{"formula": "MgMo3S4", "sg": "P-1", "case": "S vacancy, site 2i at 0.4 0.21 0.14, in the growth that favours it most", "xc": "r2SCAN with HSE06 band edges", "E_form at the VBM (q = 0) [eV]": 1.89, "E_form at the VBM (q = -1) [eV]": 3.36, "E_form at the VBM (q = -2) [eV]": 5.25, "E_form at the VBM (q = -3) [eV]": 7.58}
{"formula": "CdGaSbSe", "sg": "R3m", "case": "substitutional O on the Sb site (OSb), at the defect's most favorable μ limit", "xc": "r2SCAN+rVV10 with HSE06 band edges", "E_form at the VBM (q = +1) [eV]": 2.12, "E_form at the VBM (q = -1) [eV]": 3.41, "E_form at the VBM (q = -2) [eV]": 4.89, "E_form at the VBM (q = -3) [eV]": 5.99}
{"formula": "AsPO4", "sg": "P21/m", "case": "O vacancy (VO), 4f position, fractional coordinates 0.2, 0.56, 0.23, optimal growth conditions for forming this defect", "xc": "r2SCAN+rVV10 with HSE06 band edges", "remark": "further charges may be stable; By its imaginary polar vibration the perfect crystal would distort at 0 K, and these numbers are for the undistorted form", "E_form at the VBM (q = +2) [eV]": -4.66, "E_form at the VBM (q = +1) [eV]": -0.67}
{"formula": "LaSeF", "sg": "P63/mmc", "case": "Se vacancy, in the growth that favours it most", "xc": "r2SCAN with HSE06 band edges", "remark": "further charges may be stable", "E_form at the VBM (q = +2) [eV]": -3.13, "E_form at the VBM (q = +1) [eV]": -0.83}
{"formula": "wurtzite GaSb", "sg": "P63mc", "case": "Zn on Ga's site, in the growth that favours it most", "xc": "r2SCAN+rVV10 with HSE06 band edges", "E_form at the VBM (q = 0) [eV]": 0.10, "E_form at the VBM (q = -1) [eV]": 0.12}
{"formula": "BaAg2SnSe4", "sg": "I222", "case": "Ba on the Sn site (BaSn), at the defect's most favorable μ limit", "xc": "r2SCAN+rVV10 with HSE06 band edges", "remark": "further charges may be stable", "E_form at the VBM (q = 0) [eV]": 2.38, "E_form at the VBM (q = -1) [eV]": 2.41, "E_form at the VBM (q = -2) [eV]": 2.54}
{"formula": "spinel MgSc2Se4", "sg": "Fd-3m", "case": "substitutional Br on the Se site (BrSe), at the defect's most favorable μ limit", "xc": "r2SCAN with HSE06 band edges", "E_form at the VBM (q = +1) [eV]": -1.29, "E_form at the VBM (q = 0) [eV]": 0.71}
{"formula": "SrC2O2N2", "sg": "R3c", "case": "substitutional Y on the Sr site (YSr), in equilibrium with the competing phases the host would decompose into", "xc": "r2SCAN with HSE06 band edges", "E_form at the VBM (q = +1) [eV]": -1.90, "E_form at the VBM (q = -1) [eV]": 6.62}
{"formula": "Ga2Te3", "sg": "Cc", "case": "Te interstitial (Te_i), at the defect's most favorable μ limit", "xc": "r2SCAN+rVV10 with HSE06 band edges", "remark": "further charges may be stable", "E_form at the VBM (q = +2) [eV]": 1.61, "E_form at the VBM (q = +1) [eV]": 1.66, "E_form at the VBM (q = 0) [eV]": 1.68, "E_form at the VBM (q = -1) [eV]": 3.01, "E_form at the VBM (q = -2) [eV]": 4.21}
{"formula": "BaNiO2", "sg": "Cmcm", "case": "interstitial O, in the growth that favours it most", "xc": "r2SCAN with HSE06 band edges", "E_form at the VBM (q = -2) [eV]": 2.92}
{"formula": "Sn3GeO8", "sg": "Immm", "case": "Ge vacancy (VGe), at the defect's most favorable μ limit", "xc": "r2SCAN with HSE06 band edges", "remark": "further charges may be stable", "E_form at the VBM (q = +3) [eV]": 7.58, "E_form at the VBM (q = +2) [eV]": 6.82, "E_form at the VBM (q = +1) [eV]": 7.36, "E_form at the VBM (q = 0) [eV]": 8.61, "E_form at the VBM (q = -1) [eV]": 10.63}
{"formula": "SrCa4O5", "sg": "C2/m", "case": "substitutional F on the O site (FO), Wyckoff position 4i (0.4, 0, 0.11), at the chemical potential limit that most favours the defect", "xc": "r2SCAN with HSE06 band edges", "remark": "further charges may be stable", "E_form at the VBM (q = +1) [eV]": -3.41, "E_form at the VBM (q = 0) [eV]": 1.72}
{"formula": "MgCd2Se2S", "sg": "Cmc21", "case": "Cd vacancy (VCd), at the defect's most favorable μ limit", "xc": "r2SCAN+rVV10 with HSE06 band edges", "E_form at the VBM (q = -2) [eV]": 4.58}
{"formula": "KZr(HPO4)(PO4)", "sg": "P2/c", "case": "H vacancy, in the growth that favours it most", "xc": "r2SCAN with HSE06 band edges", "E_form at the VBM (q = +1) [eV]": 0.92, "E_form at the VBM (q = 0) [eV]": 1.99, "E_form at the VBM (q = -1) [eV]": 3.60}
{"formula": "Li2B6O9F2", "sg": "Cc", "case": "O vacancy (VO), lattice site 4a (0.25 0.31 0.57), growth environment most favourable for its incorporation", "xc": "r2SCAN with HSE06 band edges", "remark": "further charges may be stable", "E_form at the VBM (q = +2) [eV]": -5.58, "E_form at the VBM (q = +1) [eV]": -1.21, "E_form at the VBM (q = 0) [eV]": 1.71}
{"formula": "MoSeS", "sg": "P-3m1", "case": "substitutional N on the S site (NS), at the defect's most favorable μ limit", "xc": "r2SCAN+rVV10 with HSE06 band edges", "E_form at the VBM (q = 0) [eV]": 1.58, "E_form at the VBM (q = -1) [eV]": 1.86}
{"formula": "PdGeS3", "sg": "C2/m", "case": "Pd on the Ge site (PdGe), at the defect's most favorable μ limit", "xc": "r2SCAN+rVV10 with HSE06 band edges", "E_form at the VBM (q = +2) [eV]": 1.87, "E_form at the VBM (q = +1) [eV]": 1.84, "E_form at the VBM (q = 0) [eV]": 2.29, "E_form at the VBM (q = -1) [eV]": 3.42, "E_form at the VBM (q = -2) [eV]": 5.36, "E_form at the VBM (q = -3) [eV]": 8.31}
{"formula": "Cu2MgSnSe4", "sg": "I-4", "case": "Sn on Mg's site, in the growth that favours it most", "xc": "r2SCAN with HSE06 band edges", "remark": "further charges may be stable", "E_form at the VBM (q = +2) [eV]": -0.34, "E_form at the VBM (q = +1) [eV]": 0.25, "E_form at the VBM (q = 0) [eV]": 1.11}
{"formula": "TaRuAs", "sg": "F-43m", "case": "substitutional P on the As site (PAs), at the defect's most favorable μ limit", "xc": "r2SCAN with HSE06 band edges", "E_form at the VBM (q = 0) [eV]": 0.78}
{"formula": "AgZnPO4", "sg": "P21/c", "case": "Zn vacancy (VZn), at the defect's most favorable μ limit", "xc": "r2SCAN with HSE06 band edges", "remark": "further charges may be stable", "E_form at the VBM (q = -1) [eV]": 3.55, "E_form at the VBM (q = -2) [eV]": 5.87}
{"formula": "Cu2CdSnSe3S", "sg": "Cm", "case": "F on S's site, in the growth that favours it most", "xc": "r2SCAN with HSE06 band edges", "E_form at the VBM (q = +1) [eV]": 0.61, "E_form at the VBM (q = 0) [eV]": 1.34, "E_form at the VBM (q = -1) [eV]": 2.18}
{"formula": "Cu2InGaS4", "sg": "I-4", "case": "substitutional Mg on the Cu site (MgCu), Wyckoff position 2c at (0, 0.5, 0.25), growth conditions giving the defect its lowest formation energy", "xc": "r2SCAN with HSE06 band edges", "E_form at the VBM (q = +1) [eV]": -0.51, "E_form at the VBM (q = 0) [eV]": 1.14}
{"formula": "CdZnS2", "sg": "Pmc21", "case": "substitutional F on the S site (FS), 2b position, fractional coordinates 0.5, 0.35, 0.85, optimal growth conditions for forming the defect", "xc": "r2SCAN with HSE06 band edges", "E_form at the VBM (q = +1) [eV]": -0.73, "E_form at the VBM (q = -1) [eV]": 3.32}
{"formula": "Ga2TeS2", "sg": "Cc", "case": "interstitial H, in the growth that favours it most", "xc": "r2SCAN+rVV10 with HSE06 band edges", "E_form at the VBM (q = +1) [eV]": -0.15, "E_form at the VBM (q = -1) [eV]": 2.95}